Calculated properties

* MoSi6Ta2 (space group C222): DFT-PBEsol lowest optical-branch frequency at the BZ center (negative for an imaginary mode) 127.1 1/cm, mean coefficient of linear thermal expansion at room temperature 6.943 10⁻⁶/K, Grüneisen parameter at room temperature 1.631, C_p at room temperature 197.73 J/(mol K), S(298.15 K) 202.05 J/(mol K)
* Ba35O36Pt (space group Amm2): r2SCAN, harmonic band-edge frequency ratio f_upper/f_lower of the first phononic bandgap calculated with r2SCAN (1 if no gap exists) 1.03, phonon zero-point energy computed with the r2SCAN functional 33.5 meV per atom, lattice vibrational entropy (r2SCAN, T = 298 K) 2426 J/(mol K)
* Al3LaNi2 (space group Cmcm): r2SCAN+DMFT at 600 K with a fixed double counting magnetic-ion contribution to the states at the poorer edge of the DMFT gap (0 if there is no gap or a wide band sets it) 0.00 %, electronic heat capacity coefficient by DMFT 7.2 mJ/(mol K²)
* CaCuGa6 (space group P4/mmm): DFT-r2SCAN energy above the convex hull 0.0 meV per atom, cohesive energy of the solid 3.18 eV/atom, density of states at the Fermi level 0.22 per eV per atom, γ_bare 4.08 mJ/(mol K²), crystal density 5.93 g/cm3